Calculated properties

Q: What does DFT-r2SCAN give for orthorhombic La2Rh2Al (#71)?
A: The unscreened intraband plasma energy is 3.48 eV, the minimum Drude plasma frequency over polarization directions is 2.56 eV, the first (lowest) plasmon energy is 12.05 eV, the solar absorptance αs (opaque) is 44 %, the luminous transmittance of a 10 nm thick film is 28 % and the spectral extent of optical hyperbolicity is 0.00 eV.

Task: estimate the DFT-r2SCAN result for Ca2ScPt3Ge4 (P-4m2).
Answer: unscreened intraband plasma energy 4.14 eV, minimum Drude plasma frequency over polarization directions 3.14 eV, first (lowest) plasmon energy 14.60 eV, solar absorptance αs (opaque) 43 %, luminous transmittance of a 10 nm thick film 28 % and spectral extent of optical hyperbolicity 0.00 eV

Q: What does DFT-r2SCAN give for La2NiCuC (P4/mmm)?
A: The unscreened intraband plasma energy is 4.30 eV, the minimum Drude plasma frequency over polarization directions is 3.68 eV, the first (lowest) plasmon energy is 7.79 eV, the solar absorptance αs (opaque) is 45 %, the luminous transmittance of a 10 nm thick film is 30 % and the spectral extent of optical hyperbolicity is 0.00 eV.

Task: estimate the DFT-r2SCAN result for V3Fe5 (Im-3m).
Answer: unscreened intraband plasma energy 4.65 eV, first (lowest) plasmon energy 7.11 eV, solar absorptance αs (opaque) 41 %, luminous transmittance of a 10 nm thick film 21 % and average interband ε₂ between 800 and 2500 nm 37

Task: estimate the DFT-r2SCAN result for Hf2TiRh3 (Immm).
Answer: unscreened intraband plasma energy 3.60 eV, minimum Drude plasma frequency over polarization directions 2.50 eV, solar absorptance αs (opaque) 45 %, luminous transmittance of a 10 nm thick film 21 % and average interband ε₂ between 800 and 2500 nm 34

Task: estimate the DFT-r2SCAN result for ScMg2Pd2Zn (Pmc21).
Answer: unscreened intraband plasma energy 4.62 eV, minimum Drude plasma frequency over polarization directions 4.27 eV, first (lowest) plasmon energy 10.89 eV, LSPR quality factor −ε′/ε″ (λ = 633 nm) 0.76, solar absorptance αs (opaque) 31 % and luminous transmittance of a 10 nm thick film 30 %

Task: estimate the DFT-r2SCAN result for BaSr2Ga2Si2 (Immm).
Answer: unscreened intraband plasma energy 2.35 eV, minimum Drude plasma frequency over polarization directions 0.88 eV, first (lowest) plasmon energy 0.72 eV, interband transition threshold 0.63 eV, energy width of the transparent range above the plasmon 0.00 eV and solar absorptance αs (opaque) 60 %

Q: What does DFT-r2SCAN give for VFe4Zn (F-43m)?
A: The unscreened intraband plasma energy is 3.66 eV, the first (lowest) plasmon energy is 14.50 eV, the solar absorptance αs (opaque) is 38 %, the luminous transmittance of a 10 nm thick film is 18 % and the average interband ε₂ between 800 and 2500 nm is 54.

Task: estimate the DFT-r2SCAN result for hexagonal CuGe (#194).
Answer: unscreened intraband plasma energy 8.65 eV, minimum Drude plasma frequency over polarization directions 7.99 eV, first (lowest) plasmon energy 16.78 eV, LSPR quality factor −ε′/ε″ (λ = 633 nm) 1.3, solar absorptance αs (opaque) 19 % and luminous transmittance of a 10 nm thick film 15 %

Task: estimate the DFT-r2SCAN result for orthorhombic NbNi2B2 (#36).
Answer: unscreened intraband plasma energy 3.30 eV, minimum Drude plasma frequency over polarization directions 2.55 eV, first (lowest) plasmon energy 21.82 eV, solar absorptance αs (opaque) 42 %, luminous transmittance of a 10 nm thick film 23 % and spectral extent of optical hyperbolicity 0.00 eV

Q: What does DFT-r2SCAN give for tetragonal Sr2Au3GaAl4 (#115)?
A: The unscreened intraband plasma energy is 5.18 eV, the minimum Drude plasma frequency over polarization directions is 3.45 eV, the first (lowest) plasmon energy is 12.38 eV, the LSPR quality factor −ε′/ε″ (λ = 633 nm) is 0.85, the solar absorptance αs (opaque) is 33 % and the luminous transmittance of a 10 nm thick film is 31 %.

Task: estimate the DFT-r2SCAN result for tetragonal Hf2Rh5AlB2 (#127).
Answer: unscreened intraband plasma energy 4.04 eV, minimum Drude plasma frequency over polarization directions 1.96 eV, first (lowest) plasmon energy 14.82 eV, solar absorptance αs (opaque) 47 %, luminous transmittance of a 10 nm thick film 26 % and spectral extent of optical hyperbolicity 0.00 eV